Calculated properties

cerium hafnium oxide CeHfO₄ in P2₁
functional: r2SCAN
density: 8.47 g/cm³
energy above competing phases: 88 meV/atom
cohesive energy: 7.29 eV/atom

barium telluride BaTe in F-43m
functional: r²SCAN+rVV10
formation energy: -1.73 eV/atom
experiment: BaTe (Fm-3m): formation enthalpy -64.4 kcal/mol, or -1.4 eV/atom (298 K)